Simulation summary

crystal, space group, method, remark, result
Rb2NiBr4Cl2, "I4/mmm, tetragonal", MACE-MPA-0 (machine-learned potential), -, conventional cell volume 545.5 Å³; number of atoms in the cell 18
NiAu2As2, "P2_1/c, monoclinic", r2SCAN+rVV10, -, unit cell volume (30 atoms) 512.1 Å³
CsRbNi9In11, R3m, r2SCAN+rVV10, -, volume of the conventional unit cell (hexagonal axes) 1491 Å³; number of atoms in the cell 66
Pt3Sn2Pb, "R32, rhombohedral", PET-OMat-S (machine-learned potential), -, conventional cell volume (hexagonal axes) 777.5 Å³; number of formula units Z 6; volume per atom 21.60 Å³
ZrSSe, "C2/m, monoclinic", r2SCAN+rVV10, -, cell volume (12 atoms) 291.7 Å³
SnBi, I-4m2, PBEsol, -, unit cell volume 119.9 Å³; number of formula units Z 2
Hf4CoAl, "I422, tetragonal", AM05, -, volume of the conventional unit cell (Z = 2) 220.1 Å³; volume per atom 18.34 Å³
zinc metatitanate (ZnTiO3), "R-3, rhombohedral", rigid-ion Morse (force field), -, unit-cell volume (hexagonal axes) 627.0 Å³; number of formula units Z 12
antimony trioxide (Sb2O3), "P31c, trigonal", PET-OMat-S+D3(BJ) (machine-learned potential), -, conventional cell volume (20 atoms) 293.7 Å³
CoRuO2(BO3), "P2_12_12_1, orthorhombic", r2SCAN+U, -, volume of the conventional unit cell (32 atoms) 314.6 Å³
LiBr, P63/mmc, r2SCAN, -, volume of the conventional unit cell (4 atoms) 82.04 Å³
Nb2Mo5, "Fmmm, orthorhombic", PBEsol, -, conventional cell volume 444.7 Å³; number of atoms in the cell 28; volume per atom 15.88 Å³
GeScInTe4, F222, PBE, -, unit cell volume (28 atoms) 856.8 Å³
Ca3SbN, "Pm-3m, cubic", r2SCAN, -, unit cell volume 113.8 Å³; number of formula units Z 1
Ag3PSe4, "P-43m, cubic", HSE06, -, volume of the unit cell 204.8 Å³; number of atoms in the cell 8
AgC12N2H8Cl, "C2, monoclinic", r2SCAN+rVV10, -, volume of the unit cell (48 atoms) 499.2 Å³
LiNi2O4, "Imma, orthorhombic", r2SCAN+U, -, conventional cell volume (Z = 4) 258.4 Å³; volume per atom 9.230 Å³
NH4HCO2, "Pc, monoclinic", r2SCAN+rVV10, -, volume of the unit cell 150.3 Å³; number of atoms in the cell 18; volume per atom 8.350 Å³
platinum diarsenide (PtAs2), "C2/c, monoclinic", LDA, -, volume of the unit cell (Z = 4) 230.0 Å³
wurtzite HgSe, P63mc, PBEsol, -, volume of the unit cell (Z = 2) 115.8 Å³
Ca2CuMoO6, "P2_1/c, monoclinic", r2SCAN+U, -, volume of the unit cell 229.8 Å³; number of formula units Z 2; volume per atom 11.49 Å³
Ti2V4Co5Ir, "Imm2, orthorhombic", PET-OMat-S (machine-learned potential), -, volume of the conventional unit cell 309.6 Å³; number of atoms in the cell 24
InGeO3, "P-31m, trigonal", r2SCAN, -, unit-cell volume 146.3 Å³; number of atoms in the cell 10
Sr2In3, "Fdd2, orthorhombic", r2SCAN, -, cell volume 1281 Å³; number of formula units Z 8; volume per atom 32.02 Å³
CoNi14Pt, Amm2, r2SCAN, -, cell volume V 349.8 Å³; number of atoms in the cell 32
antifluorite potassium hexachloroplatinate, "Fm-3m, cubic", PBE, -, volume of the conventional unit cell (36 atoms) 1001 Å³; volume per atom 27.81 Å³
nickel monosilicide (NiSi), "Immm, orthorhombic", HISS, doubtful: it relaxed to a cell whose proportions differ from the given one's by over 8%, unit-cell volume (8 atoms) 93.98 Å³
MgHgO2, R-3m, r2SCAN, -, "unit cell volume (hexagonal axes, 12 atoms) 160.3 Å³; volume per atom 13.36 Å³"
Hf2CO, "P4/mmm, tetragonal", MACE-MPA-0 (machine-learned potential), -, unit cell volume (4 atoms) 47.88 Å³; volume per atom 11.97 Å³
chromium molybdate (Cr2Mo3O12), "C2/c, monoclinic", r2SCAN+U, -, unit-cell volume (Z = 4) 1134 Å³
ZnHgTe2, "R3m, rhombohedral", r2SCAN+rVV10, -, unit cell volume (hexagonal axes) 375.7 Å³; number of formula units Z 3; volume per atom 31.31 Å³
KSbO2, "C2/c, monoclinic", r2SCAN, -, unit cell volume (Z = 4) 301.4 Å³